Calculated properties

We ran r²SCAN+rVV10 on the (0001) surface of tetradymite-type Bi2Te2Se (R-3m) (ending in Te over Bi) and found that its surface energy per unit area is 0.15 J/m^2. When Na<sub>4</sub>Pb (I4/m) is calculated with r²SCAN, the zz component of the Na electric-field-gradient tensor in its principal axis system is 0.97 ×10²¹ V/m², the asymmetry parameter η of the Na EFG tensor is 0.57, the Na NQCC (absolute value) is 2.45 MHz, the highest NQR transition frequency for Na is 1.29 MHz, the zz component of the Pb electric-field-gradient tensor in its principal axis system is -6.48 ×10²¹ V/m² and the asymmetry parameter η of the Pb EFG tensor is 0.00. When CaAu2ZnAl (I-4m2) is calculated with r²SCAN, the shear modulus is 13.5 GPa, the Young's modulus of elasticity is 38.4 GPa, the Poisson's ratio is 0.42, the mass density is 8.70 g/cc, the inverse volume compressibility is 78.0 GPa and the elastic anisotropy (universal index) is 7.3. When Hf5Ru6Ga (Immm) is calculated with r²SCAN, the plasma energy is 3.75 eV, the RMS Fermi velocity is 6.64 ×10⁵ m/s, the interconnect figure of merit ρλ is 23.9 ×10⁻¹⁶ Ω m², the min. plasma freq. is 3.55 eV, the max. plasma freq. is 4.05 eV and the ρλ along the most favorable axis is 20.9 ×10⁻¹⁶ Ω m². When Y<sub>2</sub>Ir<sub>2</sub>ZnAl (Ibam) is calculated with r²SCAN, the formation energy from the elements is -0.84 eV atom⁻¹. When the (11-20) surface of KNCO (R3m) (6.2 Å film) is calculated with BLYP, the E<sub>vac</sub> − E<sub>VBM</sub> is 5.08 eV. We ran DFT-LDA on S substituting for N in Ca3ZnN (Pm-3m) (1 in 8) and found that its density of states within about 0.4 eV of the Fermi energy is 0.682 states/eV per atom. When CaLaNi<sub>2</sub>Ga<sub>4</sub> (Amm2) is calculated with r²SCAN, the CIE 1976 lightness is 75, the a* value is 1, the CIELAB b* (+ yellow, − blue) is -1 and the C*<sub>ab</sub> is 2. We ran SevenNet-l3i5 (machine-learned potential) on YLuBi<sub>2</sub>O<sub>8</sub> (C2) (superlattice with a 1 + 1 repeat) and found that its Debye temperature derived from elastic moduli is 345.5 K. When Rb<sub>3</sub>Ag<sub>2</sub>PbCl<sub>9</sub> (P-3m1) is calculated with r²SCAN+rVV10, the 6p-projected electron count per Pb site in the occupied bands is 1.5, the 3p-projected electron count per Cl site in the occupied bands is 5.6 and the normalized first moment of the occupied Cl 3p projected density of states about E<sub>F</sub> is -2.64 eV. We ran r²SCAN+rVV10 on C<sub>12</sub>H<sub>9</sub>F<sub>3</sub>N<sub>2</sub>Si (P-1) and found that its valence-band separation E<sub>v1</sub> − E<sub>v2</sub> is 0.32 eV. We ran r²SCAN on KGe<sub>2</sub>N<sub>3</sub> (Cmc2<sub>1</sub>) and found that its m<sub>h</sub>* along a is 0.70 m₀, its hole eff. mass (b direction) is 2.8 m₀ and its effective hole mass along the crystallographic c axis is 5.0 m₀.